Pd3PtAs8 (R-3) | HSE06 | theoretical energy gap including spin-orbit interaction: 0.00 eV
CoNi3Pt (P21/m) | r2SCAN | theoretical energy gap including spin-orbit interaction: 0.00 eV